Computed values

Q: What does r²SCAN+U give for FeSe$_2$O$_5$ [C2/c, No. 15]?
A: The conventional cell volume is 442.6 Å³ and the number of atoms in the cell is 32.

Q: What does r²SCAN give for TaPdPt$_2$ [Pmmn, No. 59]?
A: The conventional cell volume is 123.4 Å³ and the number of formula units Z is 2.